First-principles data

[PBEsol] ordered In0.25Al0.75As (P-43m, cubic), +1.6% uniaxial strain parallel to [001]: lowest optical phonon at the zone centre (negative if imaginary) = 65.00 cm⁻¹, mean lattice thermal conductivity at 300 K = 23.14 W/(m K), lattice thermal conductivity across the c axis at 300 K = 22.97 W/(m K), lattice thermal conductivity along the c axis at 300 K = 23.49 W/(m K), mean lattice thermal conductivity at 300 K with a single isotope of each element = 23.18 W/(m K)
[PBEsol] AlB5N6 (P3m1), at 10 GPa: lowest optical phonon at the zone centre (negative if imaginary) = 150.4 cm⁻¹, mean lattice thermal conductivity at 300 K = 272.8 W/(m K), lattice thermal conductivity across the c axis at 300 K = 356.9 W/(m K), mean lattice thermal conductivity at 300 K with a single isotope of each element = 343.7 W/(m K)
[PET-OMAD-S (machine-learned potential)] Nb6Pt3CuNi2 (C2/m), at 20 GPa: lowest optical phonon at the zone centre (negative if imaginary) = 99.51 cm⁻¹
[PBEsol] Cd3Mg2SeTe4 (R3m, rhombohedral), biaxial ε_∥ = +0.8%, (10-10) plane: lowest optical phonon at the zone centre (negative if imaginary) = 21.03 cm⁻¹
[PBEsol] Ga3InPSb3 (P3m1, trigonal): lowest optical phonon at the zone centre (negative if imaginary) = 29.36 cm⁻¹
[PET-OMat-S (machine-learned potential)] AgCuGa2Se2Te2 (P1, triclinic): lowest optical phonon at the zone centre (negative if imaginary) = 40.58 cm⁻¹
[PBEsol] RuZr3 (Immm, orthorhombic): lowest optical phonon at the zone centre (negative if imaginary) = 117.2 cm⁻¹
[r²SCAN] Ca2Cl3O2 (C2/m, monoclinic), -3% strain along [100], no Poisson relaxation: lowest optical phonon at the zone centre (negative if imaginary) = 99.06 cm⁻¹
[HSE06] Ge4HfPd2Ti (P4mm, tetragonal): lowest optical phonon at the zone centre (negative if imaginary) = 83.19 cm⁻¹
[r²SCAN] As4BeCdSi2 (I-4, tetragonal): lowest optical phonon at the zone centre (negative if imaginary) = 78.52 cm⁻¹
[SevenNet-l3i5 (machine-learned potential)] Mg3Ir2PdIn3 (P-62m): lowest optical phonon at the zone centre (negative if imaginary) = 58.07 cm⁻¹
[SOGGA11] ordered Zn0.5Hg0.5Se (Cm, monoclinic), +2% uniaxial strain parallel to [001]: lowest optical phonon at the zone centre (negative if imaginary) = 25.56 cm⁻¹
[r²SCAN] LiHS (lithium bisulfide) (Ama2, orthorhombic): lowest optical phonon at the zone centre (negative if imaginary) = 133.8 cm⁻¹, mean electronic relative permittivity = 2.977, long-wavelength refractive index (mean over directions) = 1.725
[PBEsol] CdSSnTe (Pmm2, orthorhombic): lowest optical phonon at the zone centre (negative if imaginary) = 50.09 cm⁻¹
[MACE-MPA-0+D3(BJ) (machine-learned potential)] bismuthinite (bismuth sulphide), biaxial ε_∥ = -0.75%, (100) plane: lowest optical phonon at the zone centre (negative if imaginary) = 17.02 cm⁻¹
[HSE06+D3] CaN2Cl2 (C2/m): lowest optical phonon at the zone centre (negative if imaginary) = 30.31 cm⁻¹